Computed values

| Compound | Space group | System | Theory | Remark | Result |
|---|---|---|---|---|---|
| C13H9ClN4OS | P-1, triclinic | - | r2SCAN+rVV10 shifted to the HSE06 gap | - | refractive index at long wavelengths 1.87; electronic permittivity 3.51; refractive index at 589 nm 1.94; birefringence at long wavelengths 0.290; birefringence at 589 nm 0.352; Abbe number 16 |
| Ba2SrCd2 | P-3m1 | on the lattice of Ba2SrIn2 | HISS+SOC | - | computed band gap 0.0 eV |
| Ag2BaP2Sr | P-3m1, trigonal | -3.6% (0001) biaxial strain, out-of-plane dimension fixed | HSE06 | - | computed band gap 0.3 eV |
| As2CuGa3Te2 | P-4m2, tetragonal | O incorporated on the As sublattice (O_As), growth conditions giving the lowest defect formation energy | r2SCAN+rVV10 with HSE06 band edges | - | formation energy with Fermi level in mid gap 2.25 eV |
| Ba5OSe4 | I4, tetragonal | - | r2SCAN and r2SCAN+rVV10 | - | refractive indices for light polarised (across c) 2.168; refractive indices for light polarised (along c) 2.173 |
| Sc5Ru2 | C2/c | - | r2SCAN | - | absorption of a small sphere in water (400 to 700 nm) 13 μm²/μm³; absorption of a small sphere in water (700 to 1350 nm) 5.5 μm²/μm³ |
| Mo3B2 | P4/mbm | - | r2SCAN | - | states at the Fermi level per eV per atom of its element (Mo 4d) 0.69; states at the Fermi level per eV per atom of its element (B 2p) 0.098 |
| Au8Bi3La | R3m, rhombohedral | - | r2SCAN | - | permittivity at 633 nm (ε1) -1.1; permittivity at 633 nm (ε2) 30 |
| Al2O3–largely disordered AlHf interface, with 4.5 O/nm² at the interface | - | - | r2SCAN with HSE06 band edges | a learned potential made the glass; doubtful | hole barrier 4.984 eV |
| Ni3CuN | Pm-3m | - | PBEsol | - | lowest optical phonon at the zone centre (negative if imaginary) 165.0 cm⁻¹ |
| F8RaYb2 | C2/m, monoclinic | - | r2SCAN | - | magnetisation 0.15 T |
| Ba2CoNbO6 | I4/mmm, tetragonal | - | r2SCAN+U | - | mean on site force constant (Ba) 120 N/m; mean on site force constant (Co) 198 N/m; mean on site force constant (Nb) 409 N/m; mean on site force constant (O) 161 N/m |
| S6Y5 | C2/m, monoclinic | - | r2SCAN | - | elastic constant (C46) 22.5 GPa |
| C2GePV4 | P-6m2, hexagonal | - | r2SCAN | - | width of hyperbolic range 0.00 eV; mean interband ε2 from 800 to 2500 nm 35 |
| BLi2Pd3 | P4332, cubic | - | optB88-vdW | - | formation energy -0.5 eV/atom |
| N2VW2Zr | Amm2, orthorhombic | - | r2SCAN+SOC | - | formation energy -0.6 eV/atom |
| O7Sc3V | C2221, orthorhombic | - | r2SCAN | - | energy above hull 70 meV/atom; cohesive energy 6.73 eV/atom; density 4.12 g/cm³ |
| As2IrLaRh | P4/nmm, tetragonal | - | r2SCAN | - | largest spin moment within a sphere 0.38 μB |
| Li4O5U | I4/m, tetragonal | missing O atom (V_O), 8h position, fractional coordinates 0.09, 0.71, 0 | r2SCAN with HSE06 band edges | - | zero phonon line (hole capture at charge +1) 2.10 eV; relaxation energy (hole capture at charge +1) 0.85 eV; mean phonon energy (hole capture at charge +1) 84 meV; lower bound on the Huang Rhys factor (hole capture at charge +1) 10.1; classical barrier to nonradiative capture (hole capture at charge +1) 0.46 eV; emission peak if radiative (hole capture at charge +1) 1.25 eV |
| Au3S4Ta | P-43m, cubic | - | r2SCAN | - | formation energy -0.4 eV/atom |
| C15H17BrN2O4 | P21 | - | r2SCAN+rVV10 shifted to the HSE06 gap | - | refractive index at 589 nm (at 43° from c) 1.62; refractive index at 589 nm (along b) 1.68; refractive index at 589 nm (at 27° from a) 1.79 |
| La3Ni4Cu2 | C2/m | - | r2SCAN | - | mean interband ε2 from 800 to 2500 nm 41 |
| AlAs0.5625P0.4375/Al0.375Ga0.625As heterojunction on a (110) GaAs substrate | - | - | HSE06 + spin-orbit coupling | - | electron barrier from the first layer into the second 0.341 eV; hole barrier from the first layer into the second -0.519 eV; computed first layer's gap 1.989 eV; computed second layer's gap 1.811 eV |
| Mg3S2Se (100) surface | Immm, orthorhombic | d_slab = 3.7 Å | PBEsol | - | surface energy 0.7 J/m2 |